| Compound | Symmetry | Theory | Unit-cell volume [Å³] | Number of atoms in the cell | Volume per atom [Å³] |
|---|---|---|---|---|---|
| trigonal Hg3 S2 Te2 Zn1 | P3m1 | SevenNet-0 (machine-learned potential) | 241.1 | 8 | 30.13 |